DFT results

With r²SCAN+D3(BJ), we obtain for Li2VO2F [C2/m, No. 12] a unit cell volume of 194.8 Å³ and a number of atoms in the cell of 24.
With GGA-PBEsol, we obtain for MgZn2S3 [P3m1] a unit cell volume (6 atoms) of 121.3 Å³.
Calculations on RbIrCdIn2 [P4/mmm, No. 123] with r²SCAN yield a unit cell volume (5 atoms) of 143.7 Å³.
Calculations on K2IrBr6 [C2/m, No. 12] with GGA-PBEsol yield a unit cell volume of 525.0 Å³, a number of atoms in the cell of 18 and a volume per atom of 29.17 Å³.
With r²SCAN+SOC, we obtain for WMoN [Imma, No. 74] a conventional cell volume of 145.6 Å³, a number of formula units Z of 4 and a volume per atom of 12.13 Å³.
With r²SCAN+rVV10, we obtain for K4MgP2 [R-3m, No. 166] a cell volume V (hexagonal axes) of 754.5 Å³, a number of atoms in the cell of 21 and a volume per atom of 35.93 Å³.
With r²SCAN, we obtain for Mg6CrVO8 [P4/mmm, No. 123] a unit-cell volume of 153.0 Å³ and a number of formula units Z of 1.
With HISS, we obtain for NaCl-type HgPo a cell volume V of 239.9 Å³ and a number of atoms in the cell of 8.